Calculated properties

formula; space group; case; method; remark; result
Ga3Rh2; P-3m1; -; r2SCAN; -; "main component V_zz of the EFG tensor at Rh -1.83 ×10²¹ V/m²; asymmetry parameter of the electric field gradient at Rh 0.00"
Ti3PbC2; P63/mmc; (10-10) surface; r2SCAN; -; specific surface energy 1.73 J/m²
Sn (100) coating on CaO (110); -; -; r2SCAN+rVV10 with HSE06 band edges; -; barrier height Φ_Bn 1.83 eV
BaLi2P2Sr; P-3m1; -; PBEsol; -; Θ_D (elastic) 355.8 K
Nb2GaSb3; P-4m2; -; r2SCAN; -; "unscreened plasma energy of the conduction electrons 1.89 eV; minimum unscreened plasma energy over polarizations 1.76 eV; lowest-energy plasmon 17.95 eV; fraction of incident sunlight absorbed by an opaque specimen 52 %; T_vis of a 10 nm film 20 %; hyperbolic spectral bandwidth Δ(ħω) 0.00 eV"
Ni (001) coating on ReO3 (110); -; -; r2SCAN+rVV10; -; interfacial distance 1.45 Å
Nd4S3Zn; I4/mmm; -; r2SCAN; -; "excess of occupied over unoccupied states in the immediate vicinity of E_F -8.8 %; lesser of the two DOS values on either side of the Fermi level 0.35 per eV per atom"
CdGeNa; Imm2; -; r2SCAN; -; "lightness (L*) 76; a* (CIELAB colour) -3; color parameter b* -6; C*_ab 7"
BaO6Pb2Ti; F-43m; -; r2SCAN; -; electron effective mass 0.36 m_e
β-BaCu4S3; -; magnesium incorporated on the copper sublattice (Mg_Cu), 8f site at (0, 0.5, 0.13), most favorable growth conditions for the defect; r2SCAN with HSE06 band edges; The perfect crystal gains by a distortion that a defect or a carrier set off in another calculation, so it is probably unstable at 0 K, and these numbers are for the undistorted form; "defect formation energy ΔH_D,q (q = +1, E_F = E_V) 0.27 eV; defect formation energy ΔH_D,q (q = 0, E_F = E_V) 1.14 eV"
CoNi4Zn3; P4/mmm; -; r2SCAN+SOC; -; "m_L(Co) with spins along the c direction 0.084 μ_B; orbital moment per Co atom (M ∥ a) 0.078 μ_B"
cubic antiperovskite Ca3GeO; Pm-3m; hole carriers; r2SCAN+SOC; The undoped crystal's own electrons and holes change the coefficient by 10 μV/K or more up to 10¹⁹ per cm³ at 600 K and up to 10¹⁹ at 900 K, and the second set's often at heavier doping and lower temperature too. Those values hang on the gap, and on giving electrons and holes the same relaxation time. r2SCAN usually makes a gap too narrow. HSE06 gives these bands a gap of 0.44 eV; "thermoelectric power at room temperature and a carrier density of 1e+18 cm⁻³ 284 μV/K; thermoelectric power at room temperature and a carrier density of 1e+19 cm⁻³ 133 μV/K; thermoelectric power at room temperature and a carrier density of 1e+20 cm⁻³ 59 μV/K"
Au2Ni; I4/mmm; -; EAM (force field); -; "elastic stiffness constant C44 59.35 GPa; ν (Hill average) 0.391; polycrystalline longitudinal elastic wave velocity v_l 3.487 km/s; polycrystalline transverse sound velocity 1.478 km/s; Θ_D (elastic) 201.4 K"
F8Pu2Y; C2/m; -; r2SCAN+U; -; "main component V_zz of the EFG tensor at Y -11.4 ×10²¹ V/m²; asymmetry parameter of the electric field gradient at Y 0.73"
Nb6VSn; Pm-3; -; r2SCAN; -; net magnetic moment μ 0.09 μB per atom
NiAuSnSb; -; (11-20) film, about 10 Å thick (on the ordered crystal's own axes), with In for the outermost Sn; PBEsol; -; calculated E_g 0.00 eV
Bi2Ca4Sb; I-42d; -; r2SCAN+rVV10; -; ρλ along the worst axis 42.8 ×10⁻¹⁶ Ω m²
Al2CoFeIr2Ti2; P-4m2; -; HSE06; -; "density of electronic states g(E) within roughly 0.2 eV on either side of the Fermi level 0.108 states/eV per atom; spin polarization near the Fermi level 100 %; largest atomic spin magnetic moment 1.611 μ_B"
CoRuGa2; Fm-3m; -; r2SCAN; -; net magnetic moment μ 0.00 μB per atom
strontium zinc niobate (Sr3ZnNb2O9); P-3m1; -; r2SCAN; -; "main component V_zz of the EFG tensor at Zn -0.53 ×10²¹ V/m²; asymmetry parameter of the electric field gradient at Zn 0.00; unsigned quadrupole coupling constant (QCC) of Zn 1.55 MHz; highest NQR transition frequency for Zn 0.466 MHz; main component V_zz of the EFG tensor at Nb 0.99 ×10²¹ V/m²; asymmetry parameter of the electric field gradient at Nb 0.00"
As2CuO8Pb2; C2/m; -; HSE06; -; "calculated minimum vertical gap between the valence and conduction bands 3.96 eV; calculated band gap including spin-orbit coupling 3.85 eV"
zinc dicyanamide (ZnC4N6); Pnma; CB electrons; HSE06+SOC; -; "thermoelectric power at room temperature and a carrier density of 1e+18 cm⁻³ -640 μV/K; thermoelectric power at room temperature and a carrier density of 1e+19 cm⁻³ -442 μV/K; thermoelectric power at room temperature and a carrier density of 1e+20 cm⁻³ -246 μV/K; thermoelectric power at room temperature and a carrier density of 1e+21 cm⁻³ -74 μV/K"
CrO7P2; C2/c; -; r2SCAN+U; -; local magnetic moment on Cr 1.81 μ_B
Mg4NiSi; Cmce; -; r2SCAN; -; V/N 19.8 Å3/atom
α-tantalum oxyphosphate; -; CB electrons; HSE06+SOC; -; "thermoelectric power at 900 K and a carrier density of 1e+18 cm⁻³ -816 μV/K; thermoelectric power at 900 K and a carrier density of 1e+19 cm⁻³ -618 μV/K; thermoelectric power at 900 K and a carrier density of 1e+20 cm⁻³ -420 μV/K; thermoelectric power at 900 K and a carrier density of 1e+21 cm⁻³ -229 μV/K"
CuScSe3Sn; P21/m; -; r2SCAN; -; "energy above hull (E_hull) 51 meV per atom; cohesive energy (E_coh) 4.10 eV atom⁻¹; crystal density 5.65 g/cm3; formation energy with SOC -0.967 eV atom⁻¹"
NiPtSr; P63/mmc; -; r2SCAN; -; density of states at the Fermi energy 0.32 per eV per atom
C12H12CdN12; P-1; -; r2SCAN+rVV10; -; "45 component of the elastic stiffness tensor in Voigt notation -1.2 GPa; 46 component of the elastic stiffness tensor in Voigt notation -0.2 GPa; 56 component of the elastic stiffness tensor in Voigt notation 3.1 GPa"
CaAg/GaSb (100) interface; -; -; r2SCAN with HSE06 band edges; this method failed its lab check; "barrier height Φ_Bn 0.20 eV; barrier height Φ_Bp 0.33 eV"
Ag2CdS4Sn; I-42m; nitrogen incorporated on the sulfur sublattice (N_S), defect formation energy minimized over growth conditions; r2SCAN+rVV10 with HSE06 band edges; -; defect formation energy E^f for a mid-gap Fermi level 3.50 eV
Sc3CuAl3Si2; P-62m; -; r2SCAN; -; "optical absorption per unit volume of a small spherical particle in water between 400 and 700 nm 13 μm²/μm³; optical absorption per unit volume of a small spherical particle in water between 700 and 1350 nm 4.5 μm²/μm³"
AgSc2Se; Cmcm; -; r2SCAN; -; "Im ε_inter at ħω = 3 eV 7.3; Im ε_inter at ħω = 5 eV 5.9"